Calculated properties

| compound | symmetry | system | method | remark | result |
|---|---|---|---|---|---|
| Sr5Pa3O12 | P-62m, No. 189 | - | DFT-r2SCAN | - | calculated energy gap for the semiconducting spin direction 4.10 eV |
| Ti3GaC2 | P63/mmc | (10-10) surface, ending in half a plane of TiGa over TiC | DFT-r2SCAN | - | γ_surf 2.86 J/m² |
| MoVSe4 | Pmma, No. 51 | - | DFT-PBEsol | doubtful: it includes the strain energy of another functional's geometry | formation enthalpy -0.66 eV per atom |
| K3RbMgAs2 | R3m, No. 160 | - | DFT-PBEsol | - | bulk modulus B0 15 GPa |
| alpha-neodymium metaborate | - | T/K = 300 | DFT-r2SCAN | - | v_median of heat carriers along the axis of smallest κ 2.5 km s⁻¹; median lifetime of heat-carrying phonons along the direction of lowest thermal conductivity 6.4 ps |
| C12H10B2N2O2 | P21/c, No. 14 | - | r2SCAN+rVV10 shifted to the HSE06 gap | - | static refractive index n(0) 1.84; electronic part of the relative permittivity (εel) 3.39; optical constant n at 589 nm 1.91; zero-frequency electronic birefringence Δn(0) 0.251; birefringence at 589 nm 0.296; Abbe's number 16 |
| Na3Sc3TeS8 | R-3m, No. 166 | - | DFT-r2SCAN | - | calculated band-gap energy 1.89 eV |
| Na5Ta12N20 (101) surface | C2/m, No. 12 | - | DFT-r2SCAN | - | γ_surf 1.05 J/m² |